According to DFT (PBEsol), InGaAlP3 (P3m1) (remark: doubtful) has a static relative permittivity of 12. At the DFT (PBEsol) level, trigonal AgI₆Rb₂Rh (P3̄m1) shows a static relative permittivity of 10. At the DFT (PBEsol) level, half-Heusler HfPtGe (F-43m) (remark: doubtful) shows a static relative permittivity of 20. According to DFT (PBEsol), tetragonal BeO₄Te (I4̄) (strained +1.8% in shear between [100] and [001]) has a static relative permittivity of 6. At the DFT (PBEsol) level, HfTiO4 (P21212) (+1.5% shear strain between [100] and [010]) shows a static relative permittivity of 56. Measurements on unstrained HfTiO4 (phase not stated) find a static permittivity of 34.6 (ceramic, furnace-cooled (low) form). At the r2SCAN meta-GGA level, trigonal F₆GeK₂ shows a static relative permittivity of 6. According to DFT (PBE), FePCl (Pmn21) (remark: doubtful) has a static relative permittivity of 27. According to r2SCAN meta-GGA, NaBa(CO3)F (P-6m2) has a static relative permittivity of 12. At the HSE06 hybrid DFT level, monoclinic O₁₃Rb₂Ti₆ (C2/m) shows a static relative permittivity of 15. At the DFT-LDA level, rhombohedral AgBiF₄ (R3̄m) (using the NaBiF₄ cell parameters) shows a static relative permittivity of 14. At the DFT (PBEsol) level, cubic BeHg₃S₄ (P4̄3m) (remark: doubtful) shows a static relative permittivity of 20. At the DFT (PBEsol) level, rutile-type O₂Si shows a static relative permittivity of 11. Measurements on O2Si (amorphous, quartz glass) find a static permittivity of 3.8. According to r2SCAN+rVV10, monoclinic HgLiS₃Sb (Cc) has a static relative permittivity of 22. According to DFT (PBEsol), In2Al3P4As (R3m) (on the lattice of Ga2Al3P4As) has a static relative permittivity of 11. According to r2SCAN meta-GGA, orthorhombic Ac₂O₉Zr₃ (Pmma) has a static relative permittivity of 34. At the r2SCAN meta-GGA level, LiBiS2 (R-3m) shows a static relative permittivity of 180.